Calculated properties

Q: What does DFT-r2SCAN give for Cs2AsF5 [Cm, monoclinic]?
A: The volume of the unit cell is 328.0 Å³, the number of atoms in the cell is 16 and the volume per atom is 20.50 Å³.

Task: estimate the DFT-PBEsol result for CrAl3C3 [R3m].
Answer: unit cell volume (hexagonal axes, Z = 3) 236.0 Å³

Q: What does r2SCAN+rVV10 give for Ba2NpTiS6 [Fm-3m, cubic]?
A: The cell volume (Z = 4) is 1002 Å³.

Task: estimate the r2SCAN+rVV10 result for BaSb2Te4 [Pnma, orthorhombic].
Answer: cell volume V 991.8 Å³ and number of formula units Z 4